DFT results

PbRuF7 (space group No. 2) by r²SCAN+rVV10 -> site-averaged Ru spin moment (incl. induced contributions) 3 μ_B
Al2HfO5 glass, C_Al by HSE06 (remark: this method failed its lab check; a learned potential made the glass) -> site-to-site spread (1σ) of the (+1/0) transition level above the valence band maximum 0.23 eV, site-to-site spread (1σ) of the (0/-1) transition level above the valence band maximum 0.29 eV, site-to-site spread (1σ) of the (+1/-1) transition level above the valence band maximum 0.09 eV
Zn4S2SeTe (space group Pm) by PET-MAD-S 1.6+D3(BJ) (machine-learned potential) (remark: without LO-TO splitting) -> highest Γ-point phonon frequency 313 cm⁻¹
beta-NaFeO2-type magnesium silicon nitride, Li_Mg by r²SCAN with HSE06 band edges (remark: further charges may be stable) -> zero-phonon line energy E_ZPL for capture of an electron by the defect with charge 0 4.48 eV, E_rel (e⁻ capture at q = 0) 0.81 eV, ⟨ħω⟩ (e⁻ capture, initial q = 0) 81 meV, lower limit of the Huang-Rhys parameter for electron capture at q = 0 10.1, classical NMP barrier (e⁻ capture, initial charge state 0) 4.12 eV, free-to-bound emission peak (radiative electron capture, initial q = 0) 3.66 eV
Sn3S4 (space group R-3m) by HSE06+SOC -> S (undoped, τ ∝ 1/DOS, 300 K) -11 μV K⁻¹, S (undoped, τ ∝ 1/DOS, 600 K) 0 μV K⁻¹, S (undoped, τ ∝ 1/DOS, 900 K) 10 μV K⁻¹
ScMg4Au5 (space group No. 123) by r2SCAN -> optical reflectivity R at 450 nm 73 %, optical reflectivity R at 550 nm 76 %, optical reflectivity R at 633 nm 79 %, optical reflectivity R at 650 nm 79 %
YPd4Sn6 (space group No. 121), 119Sn Mössbauer spectroscopy by r2SCAN -> ⟨δ⟩ relative to CaSnO3 or SnO2 2.11 mm/s
Ba2InSbO6 (space group No. 225) by r2SCAN -> Pugh ratio (K/G) 1.66, longitudinal sound velocity vL 6.17 km/s, transverse acoustic velocity 3.57 km/s, Debye sound velocity vD 3.96 km/s, Debye temp. 486 K, minimum lattice thermal conductivity 1.3 W m-1 K-1
zirconium(IV) molybdate (ZrMo2O8) (space group No. 12) by r²SCAN and r²SCAN+rVV10 -> static dielectric constant κ 17.1
Ca2HfZrSb4 (space group No. 10), neutral Sb_Hf, 32 atoms/cell by HSE06 -> mean density of states in a window of roughly ±0.4 eV centred on EF 0.165 states/eV per atom
Ta2WTe2Se4 (space group No. 156) by r²SCAN+rVV10 -> d ln M/d ln V 0.80, B 32.7 GPa
Mg2MnNbN4 (space group No. 10) by r2SCAN -> optical reflectivity R at 450 nm 35 %, optical reflectivity R at 550 nm 30 %, optical reflectivity R at 633 nm 27 %, optical reflectivity R at 650 nm 27 %
PbNi(SO4)2 (space group No. 12) by r²SCAN+U -> net magnetization 0.00 μB per atom
(100) Ba2CuN2 surface (space group No. 139), film 4.0 angstroms in thickness by r²SCAN+SOC -> mean density of states in a window of roughly ±0.2 eV centred on EF 1.107 states/eV per atom
A15 Ta3Au, +1% equibiaxial strain in (001), other strain components zero by HSE06 -> lowest zone-center optical phonon frequency (negative if imaginary) 74.51 cm⁻¹
TiS (space group P63/mmc) by r2SCAN -> intrinsic resistivity at 300 K 51.0 μΩ-cm
Ba3PtAs (space group No. 14) by r²SCAN+rVV10 -> net spin magnetisation including spin-orbit coupling 0.60 μB per formula unit
Cu2CrS4 (space group No. 121), at a temperature of 600 K by r²SCAN+rVV10 -> median group speed of heat-carrying modes in the direction of poorest heat conduction 1.4 km/s, τ_median of heat carriers along the axis of smallest κ 19 ps
Sr2MgH6 (space group No. 164), positive charge carriers (holes) by r²SCAN+SOC -> maximum power factor divided by relaxation time at 300 K 20 ×10¹⁰ W/(m K² s), maximum power factor divided by relaxation time at 600 K 38 ×10¹⁰ W/(m K² s), maximum power factor divided by relaxation time at 900 K 58 ×10¹⁰ W/(m K² s)
Ni2PdSb6 (space group No. 162) by r2SCAN -> mean Ni Bader volume 13.9 Å³, mean Pd Bader volume 20.9 Å³, mean Sb Bader volume 25.1 Å³
elemental silicon (Si), nearest-neighbor Na_i–C_Si pair by HSE06 (remark: the host may rearrange around C_Si–Na_i(-1)) -> E_bind (Fermi level at the conduction band minimum, isolated defects minus complex) 0.11 eV
Ag2ZnSnTe4 (space group I-4) by Boltzmann equation in r²SCAN+rVV10 -> off-diagonal share of the lattice thermal conductivity at 300 K from r2SCAN Boltzmann transport 5.88 %, ratio of largest to smallest principal lattice thermal conductivity at 300 K from the phonon Boltzmann equation at the r²SCAN level 1.04, κ_lat along the lowest-conductivity axis (T = 300 K, BTE, r²SCAN) 1.41 W m-1 K-1, mean fractional phonon linewidth at T = 300 K from r²SCAN Boltzmann transport calculations 4.30 %, orientation-averaged phonon thermal conductivity at 300 K from r²SCAN Boltzmann transport calculations 1.46 W m-1 K-1
boron monoselenide (BSe), isolated sheet, double layer, interlayer rotation 180°, Se at the B top site by PET-MAD-S 1.6+D3(BJ) (machine-learned potential) -> bilayer binding energy 0.346 J/m^2
BaIrNiZn (space group No. 160) by MACE-MPA-0 (machine-learned potential) -> lowest zone-center optical phonon frequency (negative if imaginary) 45.53 cm⁻¹